Calculated properties

Q: What does r2SCAN meta-GGA give for Ta6ScGe [Pm, #6]?
A: The cell volume V (Z = 8) is 1180 Å³ and the volume per atom is 18.44 Å³.

Q: What does rev-vdW-DF2 give for PdRhSe2I2 [C2/m]?
A: The cell volume V is 644.9 Å³ and the number of formula units Z is 4.

Q: What does DFT (PBEsol) give for SnCuMg [F-43m, #216]?
A: The cell volume V is 233.3 Å³ and the number of atoms in the cell is 12.

Task: estimate the WC result for AlAg2Lu [Fm-3m, #225].
Answer: cell volume V 295.4 Å³ and number of atoms in the cell 16

Q: What does r2SCAN meta-GGA give for SnFe9 [Cmmm, #65]?
A: The cell volume V is 251.2 Å³ and the number of atoms in the cell is 20.

Task: estimate the DFT (PBEsol) result for Y3PAs2 [Immm, #71].
Answer: cell volume V (Z = 2) 278.0 Å³

Q: What does r2SCAN meta-GGA give for HoAsSe [Pnma, #62]?
A: The cell volume V (Z = 4) is 263.6 Å³ and the volume per atom is 21.97 Å³.

Q: What does DFT (PBE) give for ZrNbO4 [P-4m2, #115]?
A: The cell volume V (6 atoms) is 66.82 Å³.

Task: estimate the SevenNet-l3i5+D3(BJ) (machine-learned potential) result for GaCl3 (gallium(III) chloride) [P-1, #2].
Answer: cell volume V 232.7 Å³ and number of atoms in the cell 8

Task: estimate the SCAN+rVV10 result for GaPdSc [Pnma, #62].
Answer: cell volume V 202.7 Å³ and number of atoms in the cell 12

Task: estimate the r²SCAN+rVV10 result for Rb2La2PaS6 [C2/m].
Answer: cell volume V 708.8 Å³, number of atoms in the cell 22 and volume per atom 32.22 Å³

Q: What does r²SCAN+rVV10 give for Ge2TeS2 [Cc, #9]?
A: The cell volume V is 651.0 Å³ and the number of formula units Z is 4.